At the r2SCAN+rVV10 level, Ra2NH (P-3m1) shows a volume of the conventional unit cell of 98.64 Å³ and a number of formula units Z of 1. At the r²SCAN level, fluorite CdF2 (Fm-3m) shows a conventional cell volume (Z = 4) of 156.5 Å³ and a volume per atom of 13.04 Å³. At the MACE-MPA-0 (machine-learned potential) level, SnPb2SrO (P4/mmm) shows a unit-cell volume (5 atoms) of 129.4 Å³. According to HSE, Mo2NbSiC4 (P3m1) has a unit cell volume of 96.52 Å³ and a number of atoms in the cell of 8.